Calculated properties

## Au2Bi3 [P6_3/mmc]
HISS results
volume of the conventional unit cell (Z = 2): 271.0 Å³
volume per atom: 27.10 Å³

## HfSnO4 [Cmmm]
DFT-r2SCAN results
unit cell volume: 148.2 Å³
number of formula units Z: 2
volume per atom: 12.35 Å³

## Sn3NO4F3 [R3]
SevenNet-0 (machine-learned potential) results
volume of the conventional unit cell (hexagonal axes): 618.3 Å³
number of atoms in the cell: 33
volume per atom: 18.74 Å³

## spinel ZnAl2S4
revPBE+D3(BJ) results
cell volume: 991.9 Å³
number of formula units Z: 8
volume per atom: 17.71 Å³

## Pb6SeTe5 [P2/m]
PET-OMAD-S (machine-learned potential) results
unit cell volume (Z = 1): 391.2 Å³
volume per atom: 32.60 Å³

## Pd4AgAu2 [C2/m]
PET-OMat-S (machine-learned potential) results
conventional cell volume (28 atoms): 457.6 Å³

## BaZrO2Se [P4/mmm]
SCAN results
unit cell volume (Z = 1): 98.64 Å³

## Cr6Ga3CN2 [P6_3/mcm]
DFT-r2SCAN results
conventional cell volume (24 atoms): 280.1 Å³

## cubic double perovskite Cs2KInCl6
DFT-r2SCAN results
unit cell volume: 1322 Å³
number of atoms in the cell: 40

## In2S2Se [Imm2]
DFT (LDA) results
unit cell volume (Z = 2): 252.3 Å³
volume per atom: 25.23 Å³

## NbAsO3 [P-1]
r²SCAN+rVV10 results
volume of the unit cell: 1134 Å³
number of atoms in the cell: 80

## LaTeCl [Pnma]
optB86b-vdW results
unit cell volume (12 atoms): 335.5 Å³